Simulation summary

Q: What does r2SCAN+SOC give for AgPSe3F6 (space group C2/m)?
A: The intrinsic S at 900 K is 189 uV/K.

Q: What does HSE06 give for a (100) film of Ca2CuFeO3S (about 8 Å thick, with Mn for the outermost Fe)?
A: The largest local magnetic moment (spin contribution) is 3.993 Bohr magnetons.

Task: estimate the r2SCAN+U result for Na2Sr2Ti9V2TcO28 (space group R-3).
Answer: net magnetic moment μ 0.00 Bohr magnetons per atom

Task: estimate the r2SCAN+SOC result for the neutral point defect Ta_Si (site 7 of 7) in TaSi7C8 (space group Cm) (32-atom cell, from the pure elements).
Answer: formation enthalpy 2.78 eV

Task: estimate the r2SCAN+rVV10 result for Cs2U2PuTe6 (space group C2/m).
Answer: me* 2.40 m₀

Task: estimate the PET-MAD-S 1.6 (machine-learned potential) result for Cd4ZnS4Se (space group R3m).
Answer: C44 14.39 GPa, isotropic Poisson ratio (VRH) 0.370, vL (polycrystal) 4.139 km/s, polycrystalline shear wave velocity 1.881 km/s and Debye characteristic temperature from elastic data 216.4 K

Q: What does r2SCAN+U give for Pb2Mo(PO4)(P2O7) (space group P21/c)?
A: The Vzz at the Mo nucleus is 5.97 ×10²¹ V/m², the ηQ(Mo) is 0.04, the absolute value of the nuclear quadrupole coupling constant of molybdenum is 3.17 MHz and the frequency of the uppermost Mo NQR line is 0.952 MHz.

Q: What does r²SCAN give for YCo4As2 (space group P42/mnm)?
A: The (ρλ)_max (worst transport axis) is 30.5 ×10⁻¹⁶ Ω m² and the charge-current spin polarization Pj is 58 %.